Simulation summary

Q: What does r²SCAN give for SrGe2O5 (P-1)?
A: The electron density of states mass is 0.35 m_e, the effective density of conduction states at 300 K is 5.2e+18 per cm³, the distance to the next conduction band is 2.42 eV, the hole mass is 3.5 m_e, the hole density of states mass is 6.6 m_e and the effective density of valence states at 300 K is 4.3e+20 per cm³.

Task: estimate the r2SCAN with HSE06 band edges result for H_i in ordered Hf0.25Zr0.75O2 (I-42m) (at the defect's most favorable μ limit).
Answer: formation energy with Fermi level at valence band top (charge +1) -1.74 eV and formation energy with Fermi level at valence band top (charge -1) 6.21 eV